DFT results

At the SOGGA level, PtRb2Se2 [Immm] ((100)-plane biaxial strain: +1.2%) (remark: without LO-TO splitting) shows a maximum zone-center phonon frequency (no LO-TO splitting) of 224 cm⁻¹.
At the r2SCAN+U level, LaMnO3 [R-3c] shows a reflectance dip wavelength of 570 nm and a dip reflectivity R_dip of 2 %.
At the DFT-r2SCAN level, a Ti–C defect pair (Ti_Si–C_N) in beta-silicon nitride shows a binding energy of the complex (C_N[+] + Ti_Si[0] ⇌ (C_N-Ti_Si)[+], energy cost of separating the pair) of -0.27 eV, a binding energy of the complex (C_N[0] + Ti_Si[0] ⇌ (C_N-Ti_Si)[0], energy cost of separating the pair) of -0.40 eV, a binding energy of the complex (C_N[-] + Ti_Si[0] ⇌ (C_N-Ti_Si)[-], energy cost of separating the pair) of 0.05 eV and a binding energy of the complex (C_N[-] + Ti_Si[-] ⇌ (C_N-Ti_Si)[2-], energy cost of separating the pair) of -1.06 eV.
According to r2SCAN+rVV10 with HSE06 band edges, F-43m CdSe (110) contacted by Im-3m Ir3Ge7 (110) (remark: this method failed a lab check: a barrier's change between two metals on one substrate) has a ΦBn of 0.0291 eV and a ΦBp of 1.36 eV.
According to DFT-r2SCAN, NaIH6 [R-3m] (remark: doubtful) has a conduction-band effective mass of 0.33 m0.
At the DFT-HSE06 level, Al3Ca3SbSi2O14 [P321] shows a theoretical electronic band gap of 6.0 eV.
According to DFT-r2SCAN, Cu2LiCsBr4 [I222] has a maximum distance from Li to its first-shell neighbors of 2.553 Å.
At the DFT-r2SCAN level, Ni3CoSc2Si4 [P-4m2] shows a plasma frequency ωp of 3.49 eV, a √⟨v_F²⟩ of 3.86 ×10⁵ m/s, a ρ0 × λ of 16.6 ×10⁻¹⁶ Ω m², a ħω_p,min of 3.24 eV, a highest plasma frequency ωp in any direction of 3.61 eV and a product of bulk resistivity and mean free path (ρ0λ) along the optimal axis of 15.5 ×10⁻¹⁶ Ω m².